Simulation summary

Within r2SCAN, tetragonal ordered Sr0.4Ca0.6N2 (I4/mmm) is found to have a density of 3.51 g/cm³, an energy above competing phases of 26 meV/atom, a cohesive energy of 4.44 eV/atom and a states at Fermi level of 0.43 per eV per atom.
hexagonal NiTa3S6 (P6322) was studied in r2SCANh, where its density equals 7.58 g/cm³.
Within r2SCAN, ClF5 (P4/n) is found to have a density of 2.42 g/cm³, an energy above competing phases of -199 meV/atom and a cohesive energy of 1.61 eV/atom.
Within r2SCAN, trigonal Ca3Cu2Si2 (P-3m1) is found to have a density of 2.87 g/cm³, an energy above competing phases of 19 meV/atom, a cohesive energy of 3.75 eV/atom and a states at Fermi level of 0.40 per eV per atom.
Within r2SCAN, orthorhombic Na3NO4 (Pmn21) is found to have a density of 2.46 g/cm³, an energy above competing phases of 67 meV/atom and a cohesive energy of 3.50 eV/atom.
hexagonal Rb2Sr2Ir2O9 (P-6m2) was studied in r2SCAN, where its density equals 6.04 g/cm³, its energy above competing phases equals 13 meV/atom and its cohesive energy equals 4.67 eV/atom.
quadruple perovskite DyCu3Fe4O12 (Im-3) was studied in r2SCAN+U, where its density equals 6.40 g/cm³ and its energy above competing phases equals 23 meV/atom.
Within r2SCAN, monoclinic Na2Ag2SnTe4 (C2/m) is found to have a density of 5.30 g/cm³, an energy above competing phases of 31 meV/atom and a cohesive energy of 2.72 eV/atom.
monoclinic NaMoO2(PO4) (P21/c) was studied in r2SCAN, where its density equals 3.55 g/cm³, its energy above competing phases equals -28 meV/atom and its cohesive energy equals 5.30 eV/atom.
Within r2SCAN+rVV10, HfI2Br2 (P2/c) is found to have a density of 5.39 g/cm³, an energy above competing phases of 8 meV/atom and a cohesive energy of 3.80 eV/atom.
Within PBE, tetragonal Ba3Lu2O5Te (P4/mmm) is found to have a density of 7.04 g/cm³ and a cohesive energy of 5.79 eV/atom.
Within r2SCAN, tetragonal LiCuBeSe2 (P-4m2) is found to have a density of 4.78 g/cm³, an energy above competing phases of 129 meV/atom and a cohesive energy of 3.59 eV/atom.
monoclinic Cs2CoO3 (P21/m) was studied in r2SCAN+U, where its density equals 4.31 g/cm³ and its energy above competing phases equals 25 meV/atom.
Within HSE06, rhombohedral CaN (R-3m) is found to have a density of 2.87 g/cm³.
tetragonal BaZnTiSe4 (P4/nbm) was studied in r2SCAN+rVV10, where its density equals 4.62 g/cm³, its energy above competing phases equals 47 meV/atom and its cohesive energy equals 4.26 eV/atom.
Within r2SCAN+D4, AlSb2Te2Br5 (P-1) is found to have a density of 4.22 g/cm³ and an energy above competing phases of 44 meV/atom.
monoclinic NaLi4TaO5 (C2/m) was studied in r2SCAN, where its density equals 4.54 g/cm³ and its cohesive energy equals 5.13 eV/atom.
tetragonal HfSiO4 (I41/amd) was studied in r2SCAN, where its density equals 6.97 g/cm³, its energy above competing phases equals -41 meV/atom and its cohesive energy equals 7.19 eV/atom. Measurements on it find a density of 7 g/cm³ (tetragonal, 298 K).
Within r2SCAN+U, NaMn3O6 (C2/m) is found to have a density of 3.81 g/cm³ and an energy above competing phases of 14 meV/atom.
Within PBE, wurtzite HgTe (P63mc) is found to have a density of 7.379 g/cm³, a mean distance to the nearest neighbour of 2.882 Å, a lattice constant a of 4.701 Å, a lattice constant c of 7.718 Å and a mean distance from the Hg site to its 4 nearest neighbours of 2.884 Å. Experimentally, HgTe (F-43m) has a density of 8.079 g/cm³ (single crystal, 290 K).
Within r2SCAN, hexagonal Ba3Fe2TiO9 (P63mc) is found to have a density of 6.12 g/cm³, an energy above competing phases of 15 meV/atom and a cohesive energy of 5.68 eV/atom.
rhombohedral FeScO3 (R-3) was studied in r2SCAN+U, where its density equals 4.51 g/cm³ and its energy above competing phases equals 58 meV/atom.
Li2MgCl4 (I-42m) was studied in r2SCAN+rVV10, where its density equals 1.86 g/cm³, its energy above competing phases equals 70 meV/atom and its cohesive energy equals 3.57 eV/atom.
Within r2SCAN+D4, GaPO4 (C2221) is found to have a density of 3.41 g/cm³ and an energy above competing phases of 13 meV/atom. Experimentally, it has a density of 3.26 g/cm³ (orthorhombic (pseudotetragonal), metastable modification, X-ray density).